Simulation summary

Task: estimate the r²SCAN+rVV10 result for C<sub>5</sub>H<sub>2</sub>Cl<sub>2</sub>N<sub>4</sub> in P2<sub>1</sub>2<sub>1</sub>2<sub>1</sub>.
Answer: enthalpy of formation 0.0 eV per atom

Q: What does r2SCAN meta-GGA give for LaCuGa<sub>2</sub>Si in Imm2?
A: The enthalpy of formation is -0.5 eV per atom.

Q: What does r²SCAN+rVV10 give for NaCdOF in P4/mmm?
A: The enthalpy of formation is -2.1 eV per atom.

Task: estimate the r2SCAN meta-GGA result for Ir<sub>3</sub>O<sub>5</sub> in Pm.
Answer: enthalpy of formation -0.8 eV per atom

Task: estimate the rVV10 result for C<sub>4</sub>H<sub>24</sub>Cl<sub>2</sub>N<sub>8</sub>NiO<sub>8</sub>Te<sub>4</sub> in P-1.
Answer: enthalpy of formation -0.2 eV per atom

Q: What does r2SCAN meta-GGA give for Hf<sub>2</sub>B<sub>2</sub>O<sub>7</sub> in P-1?
A: The enthalpy of formation is -3.2 eV per atom.

Q: What does DFT-LDA give for zinc diphosphide (ZnP<sub>2</sub>) in R3m?
A: The enthalpy of formation is 0.1 eV per atom.
In the lab, ZnP2 (phase not stated) shows a formation enthalpy of -101.7 kJ/mol (298 K, relative to white phosphorus).

Task: estimate the r2SCAN meta-GGA result for HfTiNi<sub>2</sub>Cu<sub>2</sub>In<sub>2</sub> in I-4.
Answer: enthalpy of formation -0.2 eV per atom

Task: estimate the r2SCAN meta-GGA result for ScP<sub>2</sub>O<sub>7</sub> in P2<sub>1</sub>.
Answer: enthalpy of formation -2.6 eV per atom

Q: What does r2SCAN meta-GGA give for Hf<sub>3</sub>Pd<sub>3</sub>Sb<sub>4</sub> in I-43d?
A: The enthalpy of formation is -0.6 eV per atom.

Task: estimate the r2SCAN meta-GGA result for CuCdAlS<sub>3</sub> in Cm.
Answer: enthalpy of formation -0.9 eV per atom

Task: estimate the r2SCAN meta-GGA result for NaClO<sub>4</sub>·H<sub>2</sub>O in C2/c.
Answer: enthalpy of formation -0.8 eV per atom
In the lab, NaClO4·H2O (C2/c) shows a formation enthalpy of -678 kJ/mol for NaClO4(H2O) (monoclinic, 298 K).